DFT results

Within r2SCAN+rVV10 and r2SCAN, AgAlSiSe4 (space group I-4) is found to have a maximum e_33 over all directions of 0.19 C/m², a largest longitudinal piezoelectric charge coefficient of 3.4 pC/N, a highest shear-mode piezoelectric charge coefficient of 6.7 pC/N, a magnitude of the piezoelectric charge constant under hydrostatic pressure of 0.0 pC/N, a maximum longitudinal piezoelectric voltage coefficient of 44.6 mV m/N and a maximum thickness-mode electromechanical coupling coefficient k_t² of 0.6 %.
CaAu2F12 (space group C2) was studied in r2SCAN+rVV10 and r2SCAN, where its maximum e_33 over all directions equals 0.12 C/m², its highest shear-mode piezoelectric charge coefficient equals 27.4 pC/N, its magnitude of the piezoelectric charge constant under hydrostatic pressure equals 1.1 pC/N, its maximum longitudinal piezoelectric voltage coefficient equals 322 mV m/N, its maximum thickness-mode electromechanical coupling coefficient k_t² equals 1.4 % and its max. thickness-shear k² equals 7.3 %.
CrTiSbO6 (space group P42nm) was studied in r2SCAN+U and HSE06, where its maximum e_33 over all directions equals 0.54 C/m², its largest longitudinal piezoelectric charge coefficient equals 1.9 pC/N, its highest shear-mode piezoelectric charge coefficient equals 4.1 pC/N, its magnitude of the piezoelectric charge constant under hydrostatic pressure equals 1.6 pC/N, its maximum longitudinal piezoelectric voltage coefficient equals 11.6 mV m/N and its maximum thickness-mode electromechanical coupling coefficient k_t² equals 0.5 %.
ordered CuGa0.75Al0.25Se2 (space group P1) was studied in r2SCAN, where its maximum e_33 over all directions equals 0.02 C/m², its largest longitudinal piezoelectric charge coefficient equals 0.2 pC/N, its highest shear-mode piezoelectric charge coefficient equals 0.6 pC/N, its magnitude of the piezoelectric charge constant under hydrostatic pressure equals 0.0 pC/N, its maximum longitudinal piezoelectric voltage coefficient equals 2.4 mV m/N and its maximum thickness-mode electromechanical coupling coefficient k_t² equals 0.0 %.
BaGa4O7 (space group Pmn21) was studied in r2SCAN, where its maximum e_33 over all directions equals 2.09 C/m², its largest longitudinal piezoelectric charge coefficient equals 30.0 pC/N, its highest shear-mode piezoelectric charge coefficient equals 24.7 pC/N, its magnitude of the piezoelectric charge constant under hydrostatic pressure equals 24.3 pC/N, its maximum longitudinal piezoelectric voltage coefficient equals 180 mV m/N and its maximum thickness-mode electromechanical coupling coefficient k_t² equals 36.0 %.
Within r2SCAN, CdZnO2 (space group Pmn21) is found to have a maximum e_33 over all directions of 1.14 C/m², a largest longitudinal piezoelectric charge coefficient of 14.6 pC/N, a highest shear-mode piezoelectric charge coefficient of 24.9 pC/N, a magnitude of the piezoelectric charge constant under hydrostatic pressure of 2.3 pC/N, a maximum longitudinal piezoelectric voltage coefficient of 116 mV m/N and a maximum thickness-mode electromechanical coupling coefficient k_t² of 6.8 %.
Ba2MgAsP (space group Cmc21) was studied in r2SCAN+rVV10 and r2SCAN, where its maximum e_33 over all directions equals 0.36 C/m², its largest longitudinal piezoelectric charge coefficient equals 9.4 pC/N, its highest shear-mode piezoelectric charge coefficient equals 18.8 pC/N, its magnitude of the piezoelectric charge constant under hydrostatic pressure equals 0.2 pC/N, its maximum longitudinal piezoelectric voltage coefficient equals 64.4 mV m/N and its maximum thickness-mode electromechanical coupling coefficient k_t² equals 1.4 %.
ordered AgTe0.5SeS0.5 (space group Cc) was studied in r2SCAN+rVV10 and r2SCAN, where its maximum e_33 over all directions equals 1.81 C/m², its maximum longitudinal piezoelectric voltage coefficient equals 420 mV m/N and its maximum thickness-mode electromechanical coupling coefficient k_t² equals 59.0 %.